Compound	Space group	Method	r2SCAN logarithmically averaged phonon energy ħω_log [meV]	r2SCAN London penetration depth λL in the clean limit [nm]	Clean-limit coherence length (r2SCAN) [nm]	r2SCAN-calculated λ × mean-squared phonon energy [meV²]
In3S4	P3m1	r²SCAN	18.0	68	1456	202